Computed values

Q: What does r²SCAN+U give for MgMnSiO4 (Pnma) (at 600 K)?
A: The median speed of the phonons responsible for heat conduction along the easiest heat-flow direction is 2.9 km/s and the median relaxation time τ of the heat carriers in the direction of maximum thermal conductivity is 2.3 ps.

Q: What does r²SCAN+U give for rhombohedral CaNiPt3O8 (No. 166) (at a temperature of 300 K)?
A: The median speed of the phonons responsible for heat conduction along the easiest heat-flow direction is 2.9 km/s and the median relaxation time τ of the heat carriers in the direction of maximum thermal conductivity is 27 ps.

Q: What does r2SCAN give for triclinic Na2Cu3Ge4O12 (No. 2) (at a temperature of 600 K)?
A: The median speed of the phonons responsible for heat conduction along the easiest heat-flow direction is 1.8 km/s and the median relaxation time τ of the heat carriers in the direction of maximum thermal conductivity is 1.5 ps.